## Ba$_3$PtAu$_2$ (Cmmm, no. 65)
r2SCAN results
DOS(E$_F$): 0.55 per eV per atom

## PrTl$_3$ (Pm$\bar{3}$m, no. 221)
r2SCAN results
DOS(E$_F$): 0.47 per eV per atom

## Ba$_4$HfNb$_9$O$_{18}$ (P4/mmm, no. 123)
r2SCAN results
DOS(E$_F$): 0.14 per eV per atom

## Ba2NiPt4Ge3 (P-4m2)
r2SCAN results
DOS(E$_F$): 0.53 per eV per atom

## Mg$_{30}$MnAlO$_{32}$ (P4/mmm, no. 123)
r²SCAN+U results
DOS(E$_F$): 0.022 per eV per atom

## SrCu$_9$Ge$_4$ (I4/mcm, no. 140)
r2SCAN results
DOS(E$_F$): 0.18 per eV per atom

## Ta$_2$Se (P4/nmm, no. 129)
r²SCAN+rVV10 results
DOS(E$_F$): 0.62 per eV per atom

## La$_2$PtGa$_8$ (P4/mmm, no. 123)
r2SCAN results
DOS(E$_F$): 0.35 per eV per atom

## MoNiPt$_2$ (I4/mmm, no. 139)
r2SCAN results
DOS(E$_F$): 0.69 per eV per atom

## Hf$_4$AuC$_2$N (R$\bar{3}$m, no. 166)
r2SCAN results
DOS(E$_F$): 0.38 per eV per atom

## ZrTi$_2$Pd$_4$P$_4$ (Pm, no. 6)
r2SCAN results
DOS(E$_F$): 0.16 per eV per atom

## LiPd2Al4 (R-3m)
r2SCAN results
DOS(E$_F$): 0.29 per eV per atom

## HfBe$_5$ (P6/mmm, no. 191)
r2SCAN results
DOS(E$_F$): 0.25 per eV per atom

## Zr$_2$PtGa (P2$_1$/m, no. 11)
r2SCAN results
DOS(E$_F$): 0.85 per eV per atom

## La$_2$Pt$_4$Ge$_3$P (Pm, no. 6)
r2SCAN results
DOS(E$_F$): 0.50 per eV per atom

## Sc$_2$Zr (C2/m, no. 12)
r2SCAN results
DOS(E$_F$): 0.81 per eV per atom